When EuAsO3 in P2_1/m is calculated with HSE06, the calculated min. direct gap is 0.30 eV.